At the r²SCAN level, Al$_4$Co$_6$TaZr in Pmm2 (remark: another spin order may be lower) shows a total spin moment per formula unit of 3.49 μB. At the r²SCAN level, Y$_{15}$MnO$_{32}$ in Cm (remark: the magnetic order is undecided) shows a total spin moment per formula unit of 4.00 μB. According to r²SCAN, IrFe$_8$Hf$_3$ in R3m has a total spin moment per formula unit of 18.07 μB. According to GGA-PBE, Hf4Mn4P7 in I4/mmm (remark: another spin order may be lower) has a total spin moment per formula unit of 4.07 μB. At the HSE06+D3 level, GaSnS3 in P-3m1 shows a total spin moment per formula unit of 0.00 μB. At the r2SCANh level, RuCrBaH$_6$ in Cc shows a total spin moment per formula unit of 0.00 μB. At the r2SCAN+rVV10 level, CsSeS in P$\bar{1}$ shows a total spin moment per formula unit of 0.00 μB. At the r²SCAN level, AlGa$_3$Sb$_4$ in P$\bar{4}$3m shows a total spin moment per formula unit of 0.00 μB. According to RPBE, PdCo in P3m1 (remark: another spin order may be lower) has a total spin moment per formula unit of 2.18 μB. According to r²SCAN, Al$_5$Y$_3$O$_{12}$ garnet has a total spin moment per formula unit of 0.00 μB. At the r²SCAN level, ScAgS$_2$ in P3m1 shows a total spin moment per formula unit of 0.00 μB. At the r²SCAN level, MnTiSi$_2$ in Pbam shows a total spin moment per formula unit of 0.00 μB.